DFT results

a (110)-oriented orthorhombic SrGa2B2O7 surface in Cmcm was studied in r²SCAN, where its surface ionization potential (IP) equals 6.6 eV. Within r²SCAN+U, LiFe(PO4)(OH) in P-1 is found to have a Li root mean square displacement (1D RMSD) at 0 K of 0.088 Å, a Fe root mean square displacement (1D RMSD) at 0 K of 0.039 Å, a H root mean square displacement (1D RMSD) at 0 K of 0.128 Å, a P root mean square displacement (1D RMSD) at 0 K of 0.039 Å and an O root mean square displacement (1D RMSD) at 0 K of 0.057 Å. Within r²SCAN with HSE06 band edges, C on O's site in Ba5Ta4O15 in P-3m1 (site 3e at 0.5 0 0, in the growth that favours it most) (remark: further charges may be stable) is found to have an E_f(q = -2, EF = E_VBM) of 9.18 eV. Within r²SCAN, tetragonal La2IrPdAg in P4/nmm is found to have a real dielectric function ε1(633 nm) of 1.8 and a dielectric loss factor ε″ at 633 nm wavelength of 20. Within r²SCAN, orthorhombic Pd2RhS2 in Ibam is found to have a Pd 4d PDOS at EF (states/eV/Pd atom) of 0.40, a Rh 4d PDOS at EF (states/eV/Rh atom) of 0.54 and a S 3p PDOS at EF (states/eV/S atom) of 0.32. double half-Heusler Ti2FeNiSb2 was studied in r²SCAN, where its closest Ti–Fe contact distance equals 2.51 Å and its closest Ni–Sb contact distance equals 2.54 Å. Within HSE, trigonal CsCrW2O8 in P-3m1 is found to have a calculated minimum direct band gap of 4.82 eV and a calculated SOC-corrected band gap of 4.63 eV. rhombohedral Zn2CrV3O8 in R-3 was studied in r²SCAN+U, where its magnetic Curie temperature equals 69 K, its mean-field transition temperature TMF equals 141 K, its Curie-Weiss temperature θCW equals -116 K, its magnon bandwidth W equals 37 meV, its magnon stiffness constant D equals 64 meV Å² and its magnetic exchange stiffness (Aex) equals 0.52 pJ/m. a (101)-oriented tetragonal Nb2RhPt surface in I4/mmm (Nb-terminated, with Pt beneath) was studied in r²SCAN, where its work function Φ equals 3.6 eV. Within HSE, orthorhombic Cd2SnO4 in Pbam (+2.4% (100) biaxial strain, out-of-plane dimension fixed) is found to have a lowest zone-center optical phonon frequency (negative if imaginary) of 54.33 1/cm. Within r²SCAN, a (110)-oriented monoclinic ordered Cd0.5Zn0.5As2 surface in P21/c is found to have a surface formation energy of 0.4 J/m^2. hexagonal Y2O2S in P-3m1 (at 600 K) was studied in r²SCAN, where its ω at 50% κph accumulation (100 nm grains) equals 107 1/cm and its ω at 90% κph accumulation (100 nm grains) equals 225 1/cm. tetragonal Ti2Li in I4/mmm (in the unit cell of Ti2Ag) was studied in HSE (remark: without LO-TO splitting), where its highest Γ-point phonon frequency equals 409 1/cm. Ba3Pb2BiO9 in P-1 was studied in r²SCAN, where its Ba 5p orbital occupancy per atom equals 5.9, its centroid of the occupied Ba 5p PDOS (EF = 0) equals -12.09 eV, its Pb 6s orbital occupancy per atom equals 1.0, its centroid of the occupied Pb 6s PDOS (EF = 0) equals -7.85 eV, its Pb 6p orbital occupancy per atom equals 0.9 and its centroid of the occupied Pb 6p PDOS (EF = 0) equals -4.55 eV. Within r²SCAN, the silicon interstitial (Si_i) in trigonal Zr6O in P-31m is found to have an Eb of one added Si atom of -0.43 eV, a ΔV on adding one Si atom of 22.7 Å3 and a net cell magnetic moment change ΔM for one added Si atom of 0.00 Bohr magnetons. Within r²SCAN, from the Fermi surface, rhombohedral NdU2Ni9 in R-3m is found to have a ⟨ħω_p⟩ of 1.65 eV. Within GGA-PBEsol, orthorhombic TaNb2VN4 in Pmm2 (+3% (001) biaxial strain, out-of-plane dimension fixed) is found to have a lowest zone-center optical phonon frequency (negative if imaginary) of 166.5 1/cm. Within r²SCAN, orthorhombic RbVO2(HPO4) in Pbca is found to have a closest H–O contact distance of 1.01 Å, a closest P–O contact distance of 1.50 Å, a closest V–O contact distance of 1.59 Å and a closest Rb–O contact distance of 2.93 Å. a (111)-oriented tetragonal V3B2 surface in P4/mbm was studied in r²SCAN, where its surface formation energy equals 3.8 J/m^2. Within r²SCAN, orthorhombic CaMg2Au in Cmcm is found to have an Au a-axis RMS displacement at 298 K of 0.098 Å, an rms displacement of Au along the b axis at 298 K of 0.109 Å and an rms displacement of Au along c at 298 K of 0.103 Å. monoclinic C3H8NaO6P in P21/c was studied in r²SCAN+rVV10 shifted to the HSE06 gap, where its principal refractive index at 589 nm (8° from a) equals 1.56, its RI at 589 nm (along b) equals 1.60 and its index of refraction at 589 nm almost perpendicular to the ab-plane equals 1.61. Sr2Ni3PdAs4 in P-4m2 was studied in r²SCAN, where its bare conduction-electron plasma energy Ep equals 3.77 eV, its minimum Drude plasma frequency over polarization directions equals 2.76 eV, its position of the lowest plasmon resonance equals 15.33 eV, its plasmonic quality factor −ε1/ε2 at 633 nm equals 0.68, its absorptance averaged over the solar spectrum in the opaque limit equals 42 % and its T_vis of a 10 nm film equals 49 %. orthorhombic AgInSn in Ima2 was studied in HISS, where its calculated band gap Eg equals 0.0 eV. Within r²SCAN+U, triclinic LiAg2CuCl6 in P1 is found to have a heat of formation of -0.9 eV/atom.